First-principles data

compound & symmetry & case & method & remark & enthalpy of formation [eV/atom] & experiment \\
\hline
YInCu2Te4 & P2/m & - & PBEsol & - & -0.46 & - \\
NaLuS2 & R-3m & - & BEEF-vdW & - & -1.88 & - \\
WGeSi & P4/mmm & - & vdW-DF2 & - & 0.31 & - \\
MgPuF$_{6}$ & C2/m & - & r²SCAN+U & - & -3.82 & - \\
Ga$_{3}$AsSb$_{2}$ & P3m1 & - & PET-OMAD-S (machine-learned potential) & - & -0.16 & - \\
Fe$_{2}$Ni & Immm & - & r2SCAN & - & -0.04 & - \\
breithauptite (nickel antimonide) & P6$_{3}$/mmc & - & r²SCAN+rVV10 & - & -0.27 & formation enthalpy = -66.2 kJ/mol (NiAs type, 298 K) \\
ScZr$_{2}$ & C2/c & - & r2SCAN & - & -0.01 & - \\
Ba2Zn7In & P-4m2 & - & PBEsol & - & -0.20 & - \\
Cs$_{2}$NiP$_{2}$S$_{6}$ & P2$_{1}$/c & - & r²SCAN+rVV10 & - & -0.87 & - \\
Ti$_{2}$TaAlC$_{2}$ & P$\bar{3}$m1 & - & SCAN & doubtful: it includes the strain energy of another functional's geometry & -0.84 & - \\
Mo$_{3}$Pt$_{2}$Cu$_{3}$ & R32 & - & r2SCAN & - & 0.11 & - \\
Sr$_{2}$PtCd & R3m & - & optB86b-vdW & doubtful: it includes the strain energy of another functional's geometry & -0.48 & - \\
NbCuSn & Pnma & - & BLYP & doubtful: it includes the strain energy of another functional's geometry & 0.23 & - \\
MnPt$_{7}$Si$_{2}$ & I4/mmm & - & MACE-MPA-0 (machine-learned potential) & - & -0.59 & - \\
NiAs-type SnCu & - & - & TM & - & -0.09 & - \\
YBiAl$_{2}$O$_{6}$ & Pmc2$_{1}$ & - & r2SCAN & - & -2.94 & - \\
TlSbB$_{2}$O$_{6}$ & Cc & - & r2SCAN & - & -1.98 & - \\
wurtzite AlN & P63mc & - & r²SCANh & - & -1.66 & formation enthalpy = -318 kJ/mol (hexagonal, 298 K) \\
Hf$_{4}$N$_{4}$AtBr$_{3}$ & Fmm2 & - & optB88-vdW & doubtful: it includes the strain energy of another functional's geometry & -1.95 & - \\
ZrPdPtSiGe & C222 & 1:1 superlattice & BEEF-vdW & - & -0.62 & - \\
SrCdSn & P6$_{3}$mc & - & rMS-RPBEl & - & -0.56 & - \\
Rb2TiSeS2 & P-1 & - & r²SCAN+rVV10 & - & -1.55 & - \\
CuCdBS3 & Cc & - & r²SCAN+rVV10 & - & -0.51 & - \\
Na$_{3}$Pt$_{4}$Ge$_{4}$ & I$\bar{4}$3m & - & r2SCAN & - & -0.55 & - \\
PrTa3O9 & P21/m & - & r2SCAN & - & -3.29 & - \\
SiSbTe3 & R-3 & - & rVV10 & - & -0.10 & - \\
TiPN$_{3}$ & P$\bar{1}$ & - & r2SCAN & - & -0.99 & - \\
Sc$_{2}$RuCu & Fm$\bar{3}$m & - & PBEsol & - & -0.44 & - \\
SnSi$_{2}$Ge$_{3}$N$_{8}$ & Pm & - & r2SCAN & doubtful: two programs disagree under PBEsol & -0.41 & - \\
Y5Zn2Sn & I4/mcm & - & r2SCAN & - & -0.49 & - \\
Ta5Ge1.5Ga1.5 & I4/mcm & random alloy & r2SCAN & - & -0.37 & - \\